{"compound": "Bi3SbO7", "space_group": "P-1", "system": "point defect F_O, 2i site, fractional coordinates 0.47, 0.38, 0.18, growth regime where this defect forms most readily", "method": "r2SCAN with HSE06 band edges", "E_f(q = +1, EF = E_VBM) [eV]": -1.81, "E_f(q = 0, EF = E_VBM) [eV]": 1.69, "E_f(q = -1, EF = E_VBM) [eV]": 4.03}
{"compound": "La2Ni9Sb", "space_group": "Cmmm", "method": "DFT-r2SCAN", "mean La Bader volume [Å³]": 19.5, "mean Ni Bader volume [Å³]": 13.2, "mean Sb Bader volume [Å³]": 20.3}
{"compound": "BaZn2Si2O7", "space_group": "Cmcm", "system": "point defect Al_Zn, under the most favorable growth conditions for the defect", "method": "r2SCAN with HSE06 band edges", "remark": "further charges may be stable", "E_f(q = +1, EF = E_VBM) [eV]": -3.05, "E_f(q = -1, EF = E_VBM) [eV]": 7.43}
{"compound": "FeTiTaO6", "space_group": "P42nm", "method": "G0W0@r2SCAN", "smallest direct QP gap between same-spin bands from single-shot GW on r2SCAN [eV]": 3.16, "spin splitting of the conduction band edge (r2SCAN+G0W0) [eV]": 0.00, "G0W0 quasiparticle band gap (r2SCAN starting point) [eV]": 3.14, "VBM spin splitting from G0W0 with an r2SCAN starting point [eV]": 0.00}